DFT results

Ca2Ge3Ni4 (space group Cmce, orthorhombic) by DFT (r2SCAN) → ε2 at 3 eV excluding the intraband (Drude) term 7.7, ε2 at 5 eV excluding the intraband (Drude) term 7.8
Al2LaZn9 (space group I41/amd, tetragonal) by DFT (r2SCAN) → ε2 at 0.5 eV excluding the intraband (Drude) term 153, ε2 at 0.75 eV excluding the intraband (Drude) term 103, ε2 at 1 eV excluding the intraband (Drude) term 61, ε2 at 1.25 eV excluding the intraband (Drude) term 52, ε2 at 1.5 eV excluding the intraband (Drude) term 50, ε2 at 2 eV excluding the intraband (Drude) term 34